{"formula": "Al2InB2As5", "sg": "R3m", "xc": "PBE0-1/3", "unit cell volume (hexagonal axes) [Å³]": 597.5, "number of formula units Z": 3}
{"formula": "MgBa2Se2F2", "sg": "P-4m2", "xc": "r²SCAN", "cell volume V (Z = 1) [Å³]": 172.1}